{"compound": "ScO2", "space_group": "Fm-3m", "method": "DFT-PBEsol", "volume of the conventional unit cell (Z = 4) [Å³]": 127.0}
{"compound": "hcp Ru", "space_group": "P63/mmc", "method": "revTPSS", "volume of the unit cell (2 atoms) [Å³]": 26.60}
{"compound": "hexagonal Rh6PbGe4", "space_group": "P-6m2", "method": "DFT-r2SCAN", "cell volume [Å³]": 171.5, "number of atoms in the cell": 11}
{"compound": "tetragonal CaLaFe4Si4", "space_group": "P4/mmm", "method": "DFT-PBEsol", "unit cell volume (Z = 1) [Å³]": 153.3, "volume per atom [Å³]": 15.33}
{"compound": "orthorhombic InAlAsBi", "space_group": "Pmm2", "method": "DFT-PBEsol", "unit cell volume [Å³]": 119.2, "number of formula units Z": 1, "volume per atom [Å³]": 29.81}
{"compound": "monoclinic InGa4BP6", "space_group": "Cm", "method": "DFT-PBEsol", "unit cell volume (24 atoms) [Å³]": 465.6}
{"compound": "trigonal tellurium", "space_group": "P3121", "method": "DFT (LDA)", "unit cell volume [Å³]": 92.76, "number of atoms in the cell": 3}
{"compound": "W2ReOs4BeB2", "space_group": "Cmc21", "method": "DFT-r2SCAN", "conventional cell volume (40 atoms) [Å³]": 487.2}
{"compound": "orthorhombic chromic anhydride", "space_group": "Ama2", "method": "r2SCAN+rVV10", "cell volume [Å³]": 219.7, "number of formula units Z": 4, "volume per atom [Å³]": 13.73}
{"compound": "monoclinic BaGeAs2O8", "space_group": "C2/m", "method": "DFT-HSE06", "unit cell volume [Å³]": 340.1, "number of atoms in the cell": 24}
{"compound": "cubic Li2AgAl", "space_group": "F-43m", "method": "DFT-r2SCAN", "unit cell volume (Z = 4) [Å³]": 248.3}
{"compound": "trigonal BaSrI3", "space_group": "P3m1", "method": "r2SCAN+rVV10", "unit cell volume (Z = 4) [Å³]": 842.8}
{"compound": "monoclinic ordered W0.5Mo0.5S2", "space_group": "Cm", "method": "HSE06+D3(BJ)", "unit cell volume [Å³]": 199.8, "number of atoms in the cell": 12, "volume per atom [Å³]": 16.65}
{"compound": "orthorhombic CH4N2Te", "space_group": "Pnma", "method": "r2SCAN+D3(BJ)", "unit cell volume [Å³]": 435.0, "number of atoms in the cell": 32, "volume per atom [Å³]": 13.59}
{"compound": "rhombohedral GdInSe2", "space_group": "R-3m", "method": "r2SCAN+rVV10", "unit cell volume (hexagonal axes, 12 atoms) [Å³]": 342.5}
{"compound": "rhombohedral GaSb3Se4Te2", "space_group": "R3m", "method": "optB88-vdW", "unit cell volume (hexagonal axes, Z = 3) [Å³]": 864.9}
{"compound": "monoclinic Na2LaBiSe4", "space_group": "P2/m", "method": "MACE-MPA-0 (machine-learned potential)", "cell volume V [Å³]": 227.3, "number of formula units Z": 1}
{"compound": "diaspore (HAlO2)", "space_group": "Pnma", "method": "PBE+D3(BJ)", "volume of the conventional unit cell (Z = 4) [Å³]": 118.1}
{"compound": "rhombohedral Cu4Al3", "space_group": "R3", "method": "PET-MAD-S 1.6 (machine-learned potential)", "unit cell volume (hexagonal axes, 21 atoms) [Å³]": 270.5}
{"compound": "tetragonal BaPbTi2O6", "space_group": "P4mm", "method": "SevenNet-0 (machine-learned potential)", "unit-cell volume (Z = 1) [Å³]": 133.2, "volume per atom [Å³]": 13.32}
{"compound": "LiSrMgSiN3", "space_group": "C2/m", "method": "DFT-r2SCAN", "cell volume V [Å³]": 345.7, "number of formula units Z": 4}
{"compound": "tetragonal ordered W0.5Mo0.5Ge2", "space_group": "P4/mmm", "method": "PET-OMAD-S (machine-learned potential)", "cell volume V [Å³]": 89.12, "number of atoms in the cell": 6}
{"compound": "tetragonal Cs2KCoF5", "space_group": "P4/mbm", "method": "PBE+U", "unit cell volume [Å³]": 416.3, "number of atoms in the cell": 18}
{"compound": "B1 barium monoselenide", "method": "TPSS", "volume of the unit cell (8 atoms) [Å³]": 294.0}